formula; space group; functional; absorption of a small sphere in water (400 to 700 nm) [μm²/μm³]; absorption of a small sphere in water (700 to 1350 nm) [μm²/μm³]
CoGa6Sr; #123; DFT (r2SCAN); 13; 6.0
Ti2W5; #166; DFT (r2SCAN); 12; 4.4
ScCu2AgGa2; P-3m1; DFT (r2SCAN); 22; 4.5
Al4CuGe2La; #166; DFT (r2SCAN); 9.9; 4.1
FePdGa2; P4/mmm; DFT (r2SCAN); 15; 4.8
Fe2GaIr; #216; DFT (r2SCAN); 14; 5.8
Ge2Se3SnY6; #12; r²SCAN+rVV10; 16; 6.9
AsMg2Pt8; #123; DFT (r2SCAN); 12; 3.3
CuFeZr2; #123; DFT (r2SCAN); 15; 6.2
Pd2RhSn4; #166; DFT (r2SCAN); 14; 5.8
ScZr3; #59; DFT (r2SCAN); 12; 4.3
Nb3O6Sn; #193; DFT (r2SCAN); 5.1; 1.3